First-principles data

r2SCAN meta-GGA run on Sc6Ga2O (scandium gallium oxide) in Fm-3m, #225, (111) surface plane, a half layer of O termination above Sc3Ga finished: tensile surface stress averaged over directions = 0.1 N/m